Simulation summary

r2SCAN+rVV10 gives As3In4Te (space group I-42m) a cell volume per atom of 31.0 Å3/atom.